Simulation summary

cesium manganese fluoride (Cs2MnF4) (I4/mmm) / DFT-r2SCAN / cell volume V (14 atoms) 275.5 Å³
L12 Pt3Zn (Pm-3m) / PET-OMat-S (machine-learned potential) / volume of the conventional unit cell (4 atoms) 60.59 Å³
Sr6Bi3I2Br (C2/m) / HISS / volume of the unit cell 967.3 Å³ / number of atoms in the cell 24
iron niobium oxide (FeNb2O6) (P42/mnm) / DFT-HSE06 / unit-cell volume (Z = 2) 207.3 Å³
InSn2Se2Br (P21/m) / r2SCAN+rVV10 / conventional cell volume 337.1 Å³ / number of atoms in the cell 12
iridium copper oxide (Ir2CuO6) (P42/mnm) / DFT-PBEsol / cell volume (Z = 2) 185.2 Å³ / volume per atom 10.29 Å³
Ag4Hg2Sn2SOTe6 (Cm) / DFT-r2SCAN / conventional cell volume (Z = 2) 977.8 Å³
InSeBr (P3m1) / rev-vdW-DF2 / unit-cell volume 85.46 Å³ / number of atoms in the cell 3
hafnium zirconium molybdenum nitride (HfZrMoN3) (P-6m2) / PET-MAD-S 1.6 (machine-learned potential) / conventional cell volume (12 atoms) 132.8 Å³
Cs2K2Cd4AsP3 (Cm) / DFT-HSE06 / volume of the unit cell 747.8 Å³ / number of atoms in the cell 24
lutetium gallium oxide (LuGaO3) (R3c) / DFT-PBE / unit cell volume (hexagonal axes, Z = 6) 352.0 Å³
Rh2Al2Sn (P-3m1) / DFT-HSE06 / unit cell volume (5 atoms) 82.96 Å³ / volume per atom 16.59 Å³
HfVO4 (P2/c) / MACE-MPA-0 (machine-learned potential) / unit cell volume 128.2 Å³ / number of formula units Z 2
CrB-type YGe (Cmcm) / DFT-PBE / unit cell volume (8 atoms) 182.8 Å³
Mg6SnAl intermetallic (P4/mmm) / OFR2 / volume of the unit cell (Z = 1) 167.1 Å³ / volume per atom 20.89 Å³
SrZnAl2As (P3m1) / MACE-MPA-0 (machine-learned potential) / unit cell volume (Z = 1) 117.7 Å³ / volume per atom 23.54 Å³
Zr2Nb2AlGa intermetallic (P4mm) / MACE-MPA-0 (machine-learned potential) / volume of the conventional unit cell 117.0 Å³ / number of formula units Z 1 / volume per atom 19.50 Å³
titanium vanadium arsenide (Ti2VAs2) (I4/mmm) / DFT-r2SCAN / unit cell volume 315.6 Å³ / number of atoms in the cell 20
AgInGeSe2S2 (C2) / DFT-r2SCAN / unit cell volume (14 atoms) 369.9 Å³ / volume per atom 26.42 Å³
YCo2In intermetallic (Pmma) / DFT-PBEsol / cell volume (8 atoms) 137.8 Å³
gadolinium gallium phosphide (Gd3GaP3) (Pnma) / PBE+U / cell volume V (Z = 4) 642.9 Å³ / volume per atom 22.96 Å³
Nb2N3 (Pnma) / DFT-r2SCAN / unit cell volume (Z = 4) 199.8 Å³
BaSrCaSeO6 (F-43m) / DFT (LDA) / cell volume 513.0 Å³ / number of atoms in the cell 40
Sc5Ir6Al (Immm) / DFT-r2SCAN / unit cell volume (Z = 2) 384.3 Å³